Computed values

Q: What does DD-RSH-CAM give for thallium nickel scandium fluoride (TlNiScF6) (P312) (remark: another spin order may be lower)?
A: The total spin moment is 2.00 μB per formula unit.

Task: estimate the rev-vdW-DF2 result for HfTiVSe6 (P3m1) (remark: another spin order may be lower).
Answer: total spin moment 1.05 μB per formula unit

Q: What does DFT-r2SCAN give for Lu4HfN4 (I4/m)?
A: The total spin moment is 0.00 μB per formula unit.

Q: What does DFT-r2SCAN give for potassium uranium vanadium oxide (KUVO6) (P21/c)?
A: The total spin moment is 0.00 μB per formula unit.

Task: estimate the DFT-HSE06 result for Ag2BaGeSe4 (I222).
Answer: total spin moment 0.00 μB per formula unit

Task: estimate the DFT-r2SCAN result for GeN (R-3).
Answer: total spin moment 0.00 μB per formula unit

Q: What does r2SCAN+U give for lithium molybdenum oxide (Li3MoO4) (Pc)?
A: The total spin moment is 1.00 μB per formula unit.

Task: estimate the DFT-r2SCAN result for nickel indium rhodium oxide (Ni2InRhO6) (R3).
Answer: total spin moment 2.0 μB per formula unit